Simulation summary

Task: estimate the RPBE result for a Ta6In3C4(0001) slab [R3m].
Answer: adsorption energy of CO calculated with the RPBE functional -0.07 eV